Computed values

According to DFT-r2SCAN, La2WN4 [No. 70] has a wavenumber of the highest-lying longitudinal polar phonon of 813 cm^-1.